Compound; Space group; Method; Result
NiGa₄SiS₄; I4̄; DFT (r2SCAN); "volume of the conventional unit cell 388.2 Å³; number of formula units Z 2"
(H₃O)UO₂(PO₄); Pc; r²SCAN+rVV10; "unit cell volume 307.9 Å³; number of formula units Z 2"
SnGeS₂; Cmc2₁; vdW-DF-cx; "unit cell volume 363.9 Å³; number of formula units Z 4"
AlBN₂; Pm; rVV10; "unit cell volume 39.39 Å³; number of formula units Z 1; volume per atom 9.848 Å³"
Zn4Ta2O9; P-3c1; DFT (r2SCAN); "unit cell volume (Z = 2) 327.9 Å³; volume per atom 10.93 Å³"
NbW₂S₆; Cm; GFN1-xTB (tight binding); "cell volume V 297.8 Å³; number of atoms in the cell 18"
Sr2MnRuO6; I4/mmm; DFT (r2SCAN); "volume of the unit cell (20 atoms) 239.0 Å³; volume per atom 11.95 Å³"
ZnHgTe2; P3m1; SevenNet-l3i5+D3(BJ) (machine-learned potential); "volume of the unit cell 252.8 Å³; number of formula units Z 2; volume per atom 31.60 Å³"
Sn2Y2Cu2As3P; Cm; hybrid DFT (HSE06); "unit cell volume 457.5 Å³; number of atoms in the cell 20; volume per atom 22.87 Å³"
Fe2GeO4F; C2/c; r²SCAN+U; "volume of the unit cell 400.6 Å³; number of atoms in the cell 32; volume per atom 12.52 Å³"
Pb₂BiNbO₆; P4/mmm; hybrid DFT (HSE06); "cell volume 151.5 Å³; number of atoms in the cell 10; volume per atom 15.15 Å³"
YPd2Pb2; I4/mmm; DFT (LDA); "unit-cell volume 224.3 Å³; number of atoms in the cell 10; volume per atom 22.43 Å³"
CeRh₂B₂C; I4/mmm; DFT (r2SCAN); volume of the conventional unit cell (12 atoms) 150.2 Å³
Co₆PtNi; Pmm2; EAM (force field); "volume of the conventional unit cell 91.09 Å³; number of formula units Z 1"
Zn2PbSb; Pm; DFT-PBE; volume of the unit cell (4 atoms) 93.23 Å³
Ag₂TeO₂; R3̄m; r²SCAN+rVV10; "unit-cell volume (hexagonal axes) 861.7 Å³; number of atoms in the cell 45; volume per atom 19.15 Å³"